Calculations on CH₇ClCuN₂O₆ [Pnma] with r2SCAN+rVV10 yield a Pugh ratio (K/G) of 2.09, a longitudinal sound velocity of 3.91 km s⁻¹, a transverse acoustic velocity of 2.11 km s⁻¹, a mean acoustic wave velocity of 2.36 km s⁻¹, a θ_D of 331 K and a minimum lattice thermal conductivity of 1.0 W/mK. Calculations on Ca₂Sb₂O₆(O₂) [P1̄] with r2SCAN yield a Pugh ratio (K/G) of 2.78, a longitudinal sound velocity of 5.85 km s⁻¹, a transverse acoustic velocity of 2.88 km s⁻¹, a mean acoustic wave velocity of 3.24 km s⁻¹, a θ_D of 398 K and a minimum lattice thermal conductivity of 1.1 W/mK. Calculations on YbNiAl [P6̄2m] with r2SCAN (remark: metallic, and in good metals electrons carry most of the heat) yield a Pugh ratio (K/G) of 2.55, a longitudinal sound velocity of 4.05 km s⁻¹, a transverse acoustic velocity of 2.05 km s⁻¹, a mean acoustic wave velocity of 2.30 km s⁻¹, a θ_D of 264 K and a minimum lattice thermal conductivity of 0.67 W/mK. With r2SCAN+rVV10, we obtain for C₁₂H₁₀Cl₂N₂O₆ [P1̄] a Pugh ratio (K/G) of 2.37, a longitudinal sound velocity of 4.37 km s⁻¹, a transverse acoustic velocity of 2.27 km s⁻¹, a mean acoustic wave velocity of 2.54 km s⁻¹, a θ_D of 356 K and a minimum lattice thermal conductivity of 1.1 W/mK. With r2SCAN, we obtain for CrPd₆Pt₂ [P1̄] (remark: metallic, and in good metals electrons carry most of the heat) a Pugh ratio (K/G) of 3.21, a longitudinal sound velocity of 4.54 km s⁻¹, a transverse acoustic velocity of 2.13 km s⁻¹, a mean acoustic wave velocity of 2.40 km s⁻¹, a θ_D of 290 K and a minimum lattice thermal conductivity of 0.81 W/mK. With r2SCAN, we obtain for Ir₃PtCu₂B₃ [Amm2] (remark: metallic, and in good metals electrons carry most of the heat) a Pugh ratio (K/G) of 2.86, a longitudinal sound velocity of 4.98 km s⁻¹, a transverse acoustic velocity of 2.43 km s⁻¹, a mean acoustic wave velocity of 2.73 km s⁻¹, a θ_D of 362 K and a minimum lattice thermal conductivity of 1.1 W/mK. Calculations on Sc₄Ag₂InGa [R3̄m] with r2SCAN (remark: metallic, and in good metals electrons carry most of the heat) yield a Pugh ratio (K/G) of 2.11, a longitudinal sound velocity of 4.84 km s⁻¹, a transverse acoustic velocity of 2.60 km s⁻¹, a mean acoustic wave velocity of 2.91 km s⁻¹, a θ_D of 317 K and a minimum lattice thermal conductivity of 0.75 W/mK. With r2SCAN+rVV10, we obtain for Cs2NaErCl6 [Fm-3m] a Pugh ratio (K/G) of 1.71, a longitudinal sound velocity of 3.46 km s⁻¹, a transverse acoustic velocity of 1.98 km s⁻¹, a mean acoustic wave velocity of 2.20 km s⁻¹, a θ_D of 212 K and a minimum lattice thermal conductivity of 0.43 W/mK. Calculations on La₂PdAg [P2₁/m] with r2SCAN (remark: metallic, and in good metals electrons carry most of the heat) yield a Pugh ratio (K/G) of 5.04, a longitudinal sound velocity of 3.16 km s⁻¹, a transverse acoustic velocity of 1.25 km s⁻¹, a mean acoustic wave velocity of 1.42 km s⁻¹, a θ_D of 140 K and a minimum lattice thermal conductivity of 0.35 W/mK. With r2SCAN, we obtain for V₆Rh₅Ir [C2/m] (remark: metallic, and in good metals electrons carry most of the heat) a Pugh ratio (K/G) of 2.18, a longitudinal sound velocity of 6.11 km s⁻¹, a transverse acoustic velocity of 3.26 km s⁻¹, a mean acoustic wave velocity of 3.64 km s⁻¹, a θ_D of 455 K and a minimum lattice thermal conductivity of 1.2 W/mK. Calculations on NaYbS₂ [R3̄m] with r2SCAN yield a Pugh ratio (K/G) of 1.54, a longitudinal sound velocity of 4.28 km s⁻¹, a transverse acoustic velocity of 2.53 km s⁻¹, a mean acoustic wave velocity of 2.80 km s⁻¹, a θ_D of 297 K and a minimum lattice thermal conductivity of 0.66 W/mK. Calculations on ScFeCoSi2 [I-4m2] with r2SCAN (remark: metallic, and in good metals electrons carry most of the heat) yield a Pugh ratio (K/G) of 1.72, a longitudinal sound velocity of 7.54 km s⁻¹, a transverse acoustic velocity of 4.31 km s⁻¹, a mean acoustic wave velocity of 4.79 km s⁻¹, a θ_D of 598 K and a minimum lattice thermal conductivity of 1.6 W/mK. Calculations on RbCuFe(PO₄)₂ [P2₁/c] with r2SCAN+U yield a Pugh ratio (K/G) of 1.81, a longitudinal sound velocity of 6.03 km s⁻¹, a transverse acoustic velocity of 3.40 km s⁻¹, a mean acoustic wave velocity of 3.78 km s⁻¹, a θ_D of 481 K and a minimum lattice thermal conductivity of 1.3 W/mK. With r2SCAN, we obtain for La2ScZn [Imm2] (remark: metallic, and in good metals electrons carry most of the heat) a Pugh ratio (K/G) of 1.60, a longitudinal sound velocity of 3.56 km s⁻¹, a transverse acoustic velocity of 2.08 km s⁻¹, a mean acoustic wave velocity of 2.31 km s⁻¹, a θ_D of 225 K and a minimum lattice thermal conductivity of 0.46 W/mK. Calculations on InGaIrO6 [P-31c] with r2SCAN yield a Pugh ratio (K/G) of 2.31, a longitudinal sound velocity of 6.00 km s⁻¹, a transverse acoustic velocity of 3.14 km s⁻¹, a mean acoustic wave velocity of 3.52 km s⁻¹, a θ_D of 466 K and a minimum lattice thermal conductivity of 1.4 W/mK. Calculations on CaCo [R3̄m] with r2SCAN+rVV10 (remark: metallic, and in good metals electrons carry most of the heat) yield a Pugh ratio (K/G) of 2.19, a longitudinal sound velocity of 4.19 km s⁻¹, a transverse acoustic velocity of 2.23 km s⁻¹, a mean acoustic wave velocity of 2.50 km s⁻¹, a θ_D of 255 K and a minimum lattice thermal conductivity of 0.57 W/mK.